[DFT-r2SCAN] WO3 (P6_3/mcm): bulk modulus = 144 GPa [expt.: WO3 (P21/c): bulk modulus 27 GPa]
[r2SCAN+U] Ga2VO4 (Imma): bulk modulus = 200 GPa
[DFT-r2SCAN] MoCrNiRu (Pmmm): bulk modulus = 236 GPa
[DFT-HSE06] Ta5Nb3N6 (C2/m): bulk modulus = 333 GPa
[DFT-r2SCAN] InPaO4 (C2/c): bulk modulus = 178 GPa
[DFT-r2SCAN] BaLa2MnN4 (Cmcm): bulk modulus = 100 GPa
[DFT-r2SCAN] FeCo4 (I4/m): bulk modulus = 204 GPa
[DFT-r2SCAN] MnFe2Co3 (P4/mmm): bulk modulus = 206 GPa
[DFT-r2SCAN] Sc2NiCu (P4/mmm): bulk modulus = 106 GPa
[DFT-r2SCAN] Pd2ZrSb (P63/mmc): bulk modulus = 149 GPa
[DFT-r2SCAN] SrPtZn2Al (Imm2): bulk modulus = 72 GPa
[r2SCAN+rVV10] Tl3La2BiS6 (C2/m): bulk modulus = 47 GPa
[SevenNet-0 (machine-learned potential)] NaAlSiSe4 (I-4): bulk modulus = 23 GPa
[DFT-r2SCAN] Cu2TeSe (R3m): bulk modulus = 68 GPa
[DFT-r2SCAN] Ti2WAu (P4/mmm): bulk modulus = 177 GPa
[r2SCAN+rVV10] C13H9BrN2 (P-1): bulk modulus = 13 GPa
[RPBE] chalcopyrite-type ZnSnP2: bulk modulus = 59 GPa [expt.: bulk modulus 69.4 GPa (chalcopyrite, 298 K)]
[r2SCAN+rVV10] C10H8CdN6Se2 (P2_1/c): bulk modulus = 14 GPa
[DFT-r2SCAN] hexagonal Mg3BN3: bulk modulus = 106 GPa
[DFT-r2SCAN] SrLaRh2Al4 (Amm2): bulk modulus = 70 GPa
[DFT-r2SCAN] La4Ge3 (I-43d): bulk modulus = 52 GPa
[r2SCAN+U] NiGe(BO3)2 (R-3): bulk modulus = 193 GPa
[DFT-r2SCAN] Ba2Ti4O9F2 (C2/m): bulk modulus = 136 GPa
[DFT-r2SCAN] K2CuNbSe4 (Fddd): bulk modulus = 20 GPa
[rVV10] Sr2SCl2 (P-3m1) (remark: doubtful: it relaxed to a cell whose proportions differ from the given one's by over 8%): bulk modulus = 31 GPa
[PBEsol+D3(BJ)] AsSI (P2_1/m) (remark: doubtful: the cell is unstable against strain in DFT): bulk modulus = 27 GPa
[DFT-r2SCAN] Nb2Rh3Zn (P4/mmm): bulk modulus = 218 GPa
[DFT-r2SCAN] ErAgPb (P-62m): bulk modulus = 76 GPa
[r2SCAN+U+rVV10] BiI3-type FeCl3: bulk modulus = 20 GPa
[DFT-r2SCAN] La3BiO6 (Ia-3): bulk modulus = 118 GPa
[DFT-r2SCAN] SrPd3Sn2 (P6/mmm): bulk modulus = 94 GPa
[r2SCAN+rVV10] Ca2Pd3Al (R-3m): bulk modulus = 97 GPa